compound, symmetry, method, result
GaZn2PN4, I-4, r²SCAN, unit-cell volume 169.6 Å³; number of atoms in the cell 16
rock-salt zirconium mononitride, Fm-3m, rSCAN, unit-cell volume (8 atoms) 96.19 Å³; volume per atom 12.02 Å³